Crystal; Symmetry; Functional; Remark; Result
cubic CoCu; Pm-3m, No. 221; optB86b-vdW; another spin order may be lower; total spin moment 1.43 μB per formula unit
cubic CoV; Pm-3m, No. 221; N12; -; total magnetic moment 1.79 μB per formula unit
NaLaPt2O6; R3; r2SCAN; -; net moment 0.00 μB/formula unit
orthorhombic antimony trioxide; Pccn, No. 56; r2SCAN; -; magnetic moment 0.00 μB/formula unit